Formula, Symmetry, Method, Frequency of the highest optical mode at q = 0 neglecting LO–TO splitting [cm⁻¹], IR intensity ratio I_max/ΣI [%], Integrated intensity of the strongest infrared band [km/mol per formula unit], Volume-normalised total infrared band strength [km/mol per Å³], ν (strongest IR line) [cm⁻¹]
Ba2CuNbO6, No. 225, r2SCAN+U, 732, 62, 12182, 148.65, 240
Ag2MnSe4Si, No. 31, r²SCAN, 420, 23, 368, 8.04, 382